First-principles data

LiPu2Cl8 [C2/m] | r2SCAN+rVV10 | spontaneous magnetization 0.39 T | DOS spin polarization at EF 100 %
Cu2 Fe3 O24 P6 Te1 [P1] | r2SCAN+U | spontaneous magnetization 0.10 T
Pa1 Rb2 S6 Sb2 [C2/m] | r2SCAN+rVV10 | spontaneous magnetization 0.036 T
Ir3 Ni1 Ru1 [P2_1/m] | r²SCAN | spontaneous magnetization 0.24 T | DOS spin polarization at EF 12 %
Gd1 Zn2 [Imma] | r²SCAN | spontaneous magnetization 1.51 T | DOS spin polarization at EF 16 %
Cs2 Mn1 O4 Rb1 [Imm2] | r2SCAN+U | spontaneous magnetization 0.13 T
N6 Np2 Pu1 Sr3 [C2/m] | r²SCAN | spontaneous magnetization 0.59 T | DOS spin polarization at EF 100 %
Sb1 U1 [R-3m] | r2SCAN+rVV10 | spontaneous magnetization 0.55 T | DOS spin polarization at EF 41 %
Mn1 O4 Rb1 Sr1 [P2_12_12_1] | r2SCAN+U | spontaneous magnetization 0.21 T
Cu2 F8 Na1 [C2/m] | r²SCAN | spontaneous magnetization 0.082 T | DOS spin polarization at EF -94 %
Fe2 Ga1 Pd6 [C2/m] | r²SCAN | spontaneous magnetization 0.68 T | DOS spin polarization at EF -42 %
Ag2 O4 P1 [I4/mmm] | r²SCAN | spontaneous magnetization 0.066 T | DOS spin polarization at EF -15 %